| Crystal | Space group | Case | Theory | Remark | Result |
|---|---|---|---|---|---|
| As1 Ir1 La1 | I41md | uniaxially strained by -3% along [100] | v2-sregTM | doubtful: the average over energy may be far from the value at the Fermi level itself, and can even change the other way | density of states within about 0.2 eV of the Fermi energy 0.550 states/eV per atom |
| Ag1 Sb1 | Amm2 | - | PBEsol | - | density of states within about 0.2 eV of the Fermi energy 0.501 states/eV per atom |
| Ag2 Ge1 La1 Si1 | I4mm | - | r²SCAN | - | density of states within about 0.2 eV of the Fermi energy 0.245 states/eV per atom |
| Ag1 In4 Y5 | P4/mmm | - | BLYP | - | density of states within about 0.2 eV of the Fermi energy 0.734 states/eV per atom |
| Ag1 Cu2 Ga1 S4 | I-42m | - | BEEF-vdW | - | density of states within about 0.2 eV of the Fermi energy 0.775 states/eV per atom |
| Ga5 Rh1 U1 | P4/mmm | uniaxially strained by +1.6% along [100] | r²SCAN | - | density of states within about 0.2 eV of the Fermi energy 0.475 states/eV per atom; strain-induced change in total energy 2.709 meV atom⁻¹; uniaxial stress (tension positive) 3.058 GPa |
| P2 Sc1 Zr1 | R-3m | - | LAK | - | density of states within about 0.2 eV of the Fermi energy 0.371 states/eV per atom; mean Fermi velocity ⟨v_F⟩ 6.512 10⁵ m/s |
| B1 Fe6 Ga1 In1 | P-6 | spin polarisation off | LDA | - | density of states within about 0.2 eV of the Fermi energy 2.036 states/eV per atom |